Simulation summary

According to PET-OMAD-S (machine-learned potential), LiZrRuBi in #216 has a unit-cell volume of 275.5 Å³ and a number of formula units Z of 4.

According to PBEsol, CsTaAs₂O₈ in #12 has a unit-cell volume (24 atoms) of 432.0 Å³.

According to PBEsol, vacancy-ordered double perovskite Rb₂WCl₆ has a unit-cell volume (Z = 4) of 956.7 Å³ and a volume per atom of 26.57 Å³.

At the r²SCAN level, ordered In₀.₅Ga₀.₅P in #156 shows a unit-cell volume of 91.87 Å³ and a number of atoms in the cell of 4.

According to rVV10, CO₂ (carbon dioxide) in #167 has a unit-cell volume (hexagonal axes) of 1005 Å³ and a number of atoms in the cell of 72.

According to PBEsol, BeCdSiO₄ in #82 has a unit-cell volume (Z = 2) of 158.9 Å³.

At the MACE-MPA-0 (machine-learned potential) level, spinel Mg₂VO₄ shows a unit-cell volume of 606.4 Å³ and a number of formula units Z of 8.

According to PET-OMat-S (machine-learned potential), MnFeAs in #189 has a unit-cell volume (Z = 3) of 118.0 Å³ and a volume per atom of 13.11 Å³.

At the LDA level, ordered Mg₀.₅Cd₀.₅Se in #115 shows a unit-cell volume of 105.3 Å³ and a number of atoms in the cell of 4.

According to PBE, TiLi₂Al in #225 has a unit-cell volume of 238.8 Å³ and a number of atoms in the cell of 16.

At the PBEsol level, TiTaNi in Fmmm shows a unit-cell volume (24 atoms) of 353.9 Å³ and a volume per atom of 14.75 Å³.

According to PET-MAD-S 1.6 (machine-learned potential), YSc2InN4 in I4/mmm has a unit-cell volume (16 atoms) of 201.3 Å³.

At the r2SCANh level, cesium silver bismuth chloride double perovskite in #225 shows a unit-cell volume (40 atoms) of 1264 Å³ and a volume per atom of 31.59 Å³.

According to N12, KTlPbI₄ in #8 has a unit-cell volume (14 atoms) of 626.5 Å³.

At the HSE06 level, In₃BAs₃Sb in #25 shows a unit-cell volume of 203.8 Å³ and a number of atoms in the cell of 8.

At the r²SCAN level, Pb2PtI6 in P21/c shows a unit-cell volume of 680.0 Å³, a number of formula units Z of 2 and a volume per atom of 37.78 Å³.

According to r²SCAN, Fe₂Co₂Pd in #139 has a unit-cell volume of 121.9 Å³ and a number of formula units Z of 2.

At the r2SCAN+rVV10 level, Li2CdGe in Fm-3m shows a unit-cell volume (Z = 4) of 256.2 Å³.

According to LDA, Cd₄Te₃S in #8 has a unit-cell volume of 497.5 Å³ and a number of formula units Z of 2.

According to r2SCAN+U, RbTiF₅ in #123 has a unit-cell volume (7 atoms) of 124.5 Å³ and a volume per atom of 17.79 Å³.

According to MACE-MPA-0 (machine-learned potential), Co₂Al₂SnSi in #74 has a unit-cell volume of 361.2 Å³, a number of atoms in the cell of 24 and a volume per atom of 15.05 Å³.

According to r²SCAN, Ba₂La₇As₃Se₄S₂ in #139 has a unit-cell volume (36 atoms) of 1070 Å³ and a volume per atom of 29.71 Å³.

At the r2SCAN+rVV10 level, Sr₂SnC₃ in #2 shows a unit-cell volume of 1364 Å³ and a number of atoms in the cell of 60.

At the r²SCAN level, khatyrkite (copper dialuminide) shows a unit-cell volume of 172.8 Å³, a number of atoms in the cell of 12 and a volume per atom of 14.40 Å³.

According to SevenNet-l3i5 (machine-learned potential), AgNiCu₂ in #99 has a unit-cell volume (4 atoms) of 53.30 Å³.

According to rev-vdW-DF2, Zn2TiGeO6 in R3 has a unit-cell volume (hexagonal axes, Z = 3) of 301.6 Å³.

At the optB88-vdW level, Ni3RuSi8 in Pm-3m shows a unit-cell volume of 170.0 Å³ and a number of formula units Z of 1.

At the r²SCAN level, Zr₄CoBi in #11 shows a unit-cell volume (Z = 2) of 265.9 Å³ and a volume per atom of 22.16 Å³.

At the PBE level, BaYAs in I4/mmm shows a unit-cell volume (Z = 4) of 350.2 Å³ and a volume per atom of 29.19 Å³.

At the r2SCAN+rVV10 level, La2ZnNiS6 in Pc shows a unit-cell volume of 3392 Å³ and a number of formula units Z of 16.

At the rSCAN level, PbNbNO₂ in #123 shows a unit-cell volume of 66.73 Å³ and a number of formula units Z of 1.

According to mBEEF, Ti₃HfCN₃ in #123 has a unit-cell volume (8 atoms) of 81.42 Å³.